tetragonal ZnP$_{2}$(001) deposited on trigonal Nd$_{2}$O$_{2}$Se(0001) by r²SCAN+rVV10 with HSE06 band edges (remark: 4f levels left out) → E$_{v}$(ZnP$_{2}$) - E$_{v}$(Nd$_{2}$O$_{2}$Se) 0.48 eV, E$_{c}$(ZnP$_{2}$) - E$_{c}$(Nd$_{2}$O$_{2}$Se) -0.38 eV
cubic Si(110) deposited on cubic Ge(110), coincidence cell 3 by r²SCAN+rVV10 with dielectric-dependent hybrid r²SCAN band edges → E$_{v}$(Si) - E$_{v}$(Ge) -0.88 eV [experiment: the interface of Si with Ge: valence band offset 0.74 eV (in size, Ge grown on Si, not strain-free)]